| formula | space group | method | result |
|---|---|---|---|
| Tl2PbSb | P4/nmm | DFT (r2SCAN) | formation energy per atom -0.01 eV/atom |
| ThRu3Si2 | P6/mmm | DFT (PBE) | density ρ 9.87 g/cm3; decomposition energy (negative if stable) 46 meV per atom; cohesive energy per atom 6.68 eV/atom; N(EF) 0.68 per eV per atom |